Q: What does r2SCAN+rVV10 give for the 119Sn Mössbauer spectrum of KSnSe3 (space group P-1)?
A: The Sn Mössbauer shift δ (w.r.t. CaSnO₃ or SnO₂) is 1.49 mm/s, the Sn Mössbauer ΔEQ is -0.51 mm/s, the Vzz at the Sn nucleus is 5.73 ×10²¹ V/m² and the asymmetry parameter η of the Sn EFG tensor is 0.66.

Task: estimate the DFT-r2SCAN result for RhMoV₁₄ (space group P4/mmm).
Answer: net magnetic moment μ 0.1 μB/atom